Simulation summary

V2W2S7Te in P3m1 / OFR2 / net magnetic moment: 0.15 μB/atom
Fe2RuMn3Ni2 in R3m / PBEsol (remark: doubtful) / net magnetic moment: 0.46 μB/atom
Ni5As in Cmmm / rev-vdW-DF2 / net magnetic moment: 0.06 μB/atom
Gd3InO6 in Ia-3 / r2SCAN / net magnetic moment: 0.00 μB/atom
ThScSi3Cl in Cmcm / r2SCAN / net magnetic moment: 0.00 μB/atom
TlSrLaCuO5 in P4mm / r²SCAN+U / net magnetic moment: 0.00 μB/atom
FeCuN in P4/nmm, at 4 GPa / PBEsol / net magnetic moment: 0.65 μB/atom
Co2OsGe2As4 in P21/c / r2SCAN / net magnetic moment: 0.00 μB/atom